Computed values

When PtBeSi (space group Pnma) is calculated with r2SCAN, the total DOS at the Fermi energy calculated with SOC is 0.16 per eV per atom and the E_coh with spin-orbit coupling is 5.08 eV/atom.
We ran r2SCAN on ordered ScPtIn1.5Ga0.5 (space group Cm) and found that its total DOS at the Fermi energy calculated with SOC is 0.39 per eV per atom.
When Hf2Co2Al (space group Cmmm) is calculated with r2SCAN, the total DOS at the Fermi energy calculated with SOC is 0.50 per eV per atom and the E_coh with spin-orbit coupling is 5.32 eV/atom.
We ran r2SCAN on HfMnSi (space group Pnma) and found that its total DOS at the Fermi energy calculated with SOC is 0.25 per eV per atom and its E_coh with spin-orbit coupling is 5.36 eV/atom.
When Hf3PdC (space group Cmcm) is calculated with r2SCAN, the total DOS at the Fermi energy calculated with SOC is 0.55 per eV per atom.
We ran r2SCAN on Y4CTe2Se (space group P2/m) and found that its total DOS at the Fermi energy calculated with SOC is 0.34 per eV per atom.
We ran r2SCAN on La3Au4Zn2 (space group C2/m) and found that its total DOS at the Fermi energy calculated with SOC is 0.68 per eV per atom.
When Ti3V3Sb2 (space group Pmm2) is calculated with r2SCAN, the total DOS at the Fermi energy calculated with SOC is 1.05 per eV per atom.
We ran r2SCAN+U+rVV10 on Cs2CrI4 (space group I4/mmm) and found that its total DOS at the Fermi energy calculated with SOC is 0.11 per eV per atom.
We ran r2SCAN on W3Fe (space group Cmmm) and found that its total DOS at the Fermi energy calculated with SOC is 0.48 per eV per atom and its E_coh with spin-orbit coupling is 6.74 eV/atom.
We ran r2SCAN on Sr2PtAu3Ga4 (space group P-4m2) and found that its total DOS at the Fermi energy calculated with SOC is 0.44 per eV per atom.
We ran r2SCAN on Pd5HgS (space group P4/mmm) and found that its total DOS at the Fermi energy calculated with SOC is 0.34 per eV per atom.
When Ta5Mn3 (space group P4/mmm) is calculated with r2SCAN, the total DOS at the Fermi energy calculated with SOC is 0.30 per eV per atom and the E_coh with spin-orbit coupling is 6.01 eV/atom.
We ran r2SCAN+rVV10 on ZnNiTe (space group R3m) and found that its total DOS at the Fermi energy calculated with SOC is 0.53 per eV per atom.
We ran r2SCAN+rVV10 on KPu2Cl6 (space group P-31m) and found that its total DOS at the Fermi energy calculated with SOC is 0.72 per eV per atom.
We ran r2SCAN on TiTa2V2B6 (space group Cmmm) and found that its total DOS at the Fermi energy calculated with SOC is 0.19 per eV per atom and its E_coh with spin-orbit coupling is 6.94 eV/atom.
We ran r2SCAN on Sc6Mg5Sn (space group Cmmm) and found that its total DOS at the Fermi energy calculated with SOC is 0.73 per eV per atom.
When La6BiSb5 (space group C2/m) is calculated with r2SCAN+rVV10, the total DOS at the Fermi energy calculated with SOC is 0.11 per eV per atom.
We ran r2SCAN on RbNpO3 (space group Pm-3m) and found that its total DOS at the Fermi energy calculated with SOC is 0.17 per eV per atom.
When La6SbAs2Se3 (space group C2/m) is calculated with r2SCAN+rVV10, the total DOS at the Fermi energy calculated with SOC is 0.40 per eV per atom.
When BaCaHgBi2 (space group Cmc21) is calculated with r2SCAN+rVV10, the total DOS at the Fermi energy calculated with SOC is 0.03 per eV per atom.
We ran r2SCAN on YbRh(CO3)2 (space group P-1) and found that its total DOS at the Fermi energy calculated with SOC is 0.59 per eV per atom.
We ran r2SCAN on LaAuZnAs2 (space group P3m1) and found that its total DOS at the Fermi energy calculated with SOC is 0.03 per eV per atom.
We ran r2SCAN on Sr3Au3Zn8 (space group Immm) and found that its total DOS at the Fermi energy calculated with SOC is 0.42 per eV per atom.